Computed values

[r2SCAN meta-GGA] Ti5Zn2C3 [R-3m]: Ti–C nearest-neighbor distance = 2.07 Å, Ti–Zn nearest-neighbor distance = 2.86 Å
[r2SCAN meta-GGA] Mn₂CuZn₆ [P6/mmm, no. 191]: smallest zinc–zinc separation d_min = 2.42 Å, smallest copper–copper separation d_min = 2.70 Å, smallest manganese–manganese separation d_min = 2.70 Å
[r2SCAN+rVV10] Tc₂SeS₃ [P-1, no. 2]: Tc–S nearest-neighbor distance = 2.28 Å, Tc–Se nearest-neighbor distance = 2.57 Å
[r2SCAN meta-GGA] Mg4AgAu [C2/m]: Mg–Au nearest-neighbor distance = 2.81 Å, Mg–Ag nearest-neighbor distance = 2.85 Å
[r2SCAN+rVV10] CsLaCdSe₃ [Cmcm, no. 63]: Cd–Se nearest-neighbor distance = 2.61 Å, La–Se nearest-neighbor distance = 3.02 Å, Cs–Se nearest-neighbor distance = 3.62 Å
[r2SCAN meta-GGA] Li₂Sr₂AsP [P-6m2, no. 187]: Li–As nearest-neighbor distance = 2.56 Å, Li–P nearest-neighbor distance = 2.56 Å, Sr–P nearest-neighbor distance = 3.25 Å
[r2SCAN meta-GGA] YRhH₆ [R-3m, no. 166]: Rh–H nearest-neighbor distance = 1.63 Å, Y–H nearest-neighbor distance = 2.44 Å
[r2SCAN meta-GGA] MnTi₂Se₄ [C2/m, no. 12]: Ti–Se nearest-neighbor distance = 2.55 Å, Mn–Se nearest-neighbor distance = 2.63 Å
[r2SCAN meta-GGA] LiGdAuAl [F-43m, no. 216]: Gd–Au nearest-neighbor distance = 2.91 Å, Li–Al nearest-neighbor distance = 2.91 Å, Li–Gd nearest-neighbor distance = 2.91 Å
[r2SCAN meta-GGA] Cu₄Se₃Br [Pmn2₁, no. 31]: Cu–Se nearest-neighbor distance = 2.33 Å, Cu–Br nearest-neighbor distance = 2.53 Å
[r2SCAN meta-GGA] KSrNpO4 [I4mm]: Np–O nearest-neighbor distance = 2.00 Å, Sr–O nearest-neighbor distance = 2.46 Å, K–O nearest-neighbor distance = 2.51 Å
[r2SCAN+rVV10] Na₆InBr₈ [Fm-3m, no. 225]: In–Br nearest-neighbor distance = 2.91 Å, Na–Br nearest-neighbor distance = 2.95 Å
[r2SCAN meta-GGA] CaGeSeO₆ [P-31c, no. 163]: Se–O nearest-neighbor distance = 1.80 Å, Ge–O nearest-neighbor distance = 1.89 Å, Ca–O nearest-neighbor distance = 2.37 Å
[r2SCAN meta-GGA] Mn5Pd6Ag [Immm]: Mn–Pd nearest-neighbor distance = 2.66 Å, Pd–Ag nearest-neighbor distance = 2.78 Å
[r2SCAN+rVV10] C15H14ClN3O5 [P-1]: H–O nearest-neighbor distance = 0.97 Å, H–N nearest-neighbor distance = 1.04 Å, C–H nearest-neighbor distance = 1.08 Å, O–N nearest-neighbor distance = 1.23 Å, C–O nearest-neighbor distance = 1.24 Å, C–N nearest-neighbor distance = 1.29 Å
[r2SCAN+rVV10] Na3Sr2UTe6 [C2/m]: U–Te nearest-neighbor distance = 3.00 Å, Na–Te nearest-neighbor distance = 3.17 Å, Sr–Te nearest-neighbor distance = 3.28 Å
[r2SCAN meta-GGA] Y₃GaC₃ [Pmma, no. 51]: smallest carbon–carbon separation d_min = 1.32 Å, Ga–C nearest-neighbor distance = 2.03 Å, Y–C nearest-neighbor distance = 2.35 Å
[r2SCAN meta-GGA] Tb₂O(SeO₃)₂ [P4₂/ncm, no. 138]: Se–O nearest-neighbor distance = 1.71 Å, Tb–O nearest-neighbor distance = 2.25 Å
[r2SCAN meta-GGA] LiYbP₄O₁₂ [C2/c, no. 15]: P–O nearest-neighbor distance = 1.49 Å, Li–O nearest-neighbor distance = 1.96 Å, Yb–O nearest-neighbor distance = 2.24 Å
[r2SCAN meta-GGA] Ca8CdTl2 [C2/m]: Ca–Tl nearest-neighbor distance = 3.17 Å, Ca–Cd nearest-neighbor distance = 3.30 Å
[r2SCAN meta-GGA] ScHfGe₂ [Amm2, no. 38]: smallest germanium–germanium separation d_min = 2.67 Å, Sc–Ge nearest-neighbor distance = 2.70 Å, Hf–Ge nearest-neighbor distance = 2.73 Å
[r2SCAN meta-GGA] Mg₂RhIr₂Zn₅ [P4/mbm, no. 127]: Ir–Zn nearest-neighbor distance = 2.51 Å, Mg–Ir nearest-neighbor distance = 2.56 Å, Rh–Zn nearest-neighbor distance = 2.68 Å
[r2SCAN meta-GGA] La₆CoNiAg₂ [R-3, no. 148]: La–Co nearest-neighbor distance = 2.72 Å, La–Ni nearest-neighbor distance = 2.79 Å, La–Ag nearest-neighbor distance = 3.10 Å
[r2SCAN meta-GGA] LaNb₂N₄ [Cmcm, no. 63]: Nb–N nearest-neighbor distance = 2.05 Å, La–N nearest-neighbor distance = 2.52 Å
[r2SCAN+U] Sr₃Fe₂TcO₉ [C2/m, no. 12]: Tc–O nearest-neighbor distance = 1.89 Å, Fe–O nearest-neighbor distance = 1.90 Å, Sr–O nearest-neighbor distance = 2.55 Å
[r2SCAN meta-GGA] La3Ni2Ag4 [C2/m]: Ni–Ag nearest-neighbor distance = 2.64 Å, La–Ni nearest-neighbor distance = 2.99 Å
[r2SCAN+rVV10] Tl₂CdU₂Se₆ [C2/m, no. 12]: U–Se nearest-neighbor distance = 2.83 Å, Cd–Se nearest-neighbor distance = 2.84 Å, Tl–Se nearest-neighbor distance = 3.25 Å
[r2SCAN+rVV10] BiRh₂Te₂ [P6₃/mmc, no. 194]: Rh–Te nearest-neighbor distance = 2.65 Å, Bi–Rh nearest-neighbor distance = 2.74 Å
[r2SCAN meta-GGA] WMoRh2 [Pmm2]: Mo–Rh nearest-neighbor distance = 2.70 Å, W–Rh nearest-neighbor distance = 2.70 Å
[r2SCAN meta-GGA] Ca₁₀AlTi₈NbSi₁₀O₅₀ [P-1, no. 2]: Si–O nearest-neighbor distance = 1.62 Å, Al–O nearest-neighbor distance = 1.83 Å, Ti–O nearest-neighbor distance = 1.85 Å, Nb–O nearest-neighbor distance = 1.89 Å, Ca–O nearest-neighbor distance = 2.26 Å
[r2SCAN meta-GGA] YPt₃B [P4mm, no. 99]: Pt–B nearest-neighbor distance = 2.06 Å, Y–Pt nearest-neighbor distance = 2.87 Å
[r2SCAN meta-GGA] BaCaLa₂Ni [P4/mmm, no. 123]: La–Ni nearest-neighbor distance = 2.79 Å, Ca–Ni nearest-neighbor distance = 3.01 Å, Ba–Ca nearest-neighbor distance = 3.95 Å